DFT results

[PET-OMAD-S (machine-learned potential)] tetragonal InTl₂SbS₄ [P4̄2m]: cell volume (Z = 2) = 430.5 Å³, volume per atom = 26.90 Å³
[r2SCAN meta-GGA] Pd8GaTe2 [Immm]: cell volume = 370.5 Å³, number of formula units Z = 2